Computed values

DFT-r2SCAN gives trigonal BiMnNbO$_{6}$ (P312) a largest atomic moment of 2.50 μB, a magnetisation of 0.00 T and a lead of parallel spins over the best other order of -3 meV per magnetic atom.
r2SCAN+rVV10 predicts that monoclinic CrFeH$_{2}$O$_{4}$ (Pm) has a largest atomic moment of 3.86 μB, a magnetisation of 0.33 T and a lead of parallel spins over the best other order of -59 meV per magnetic atom.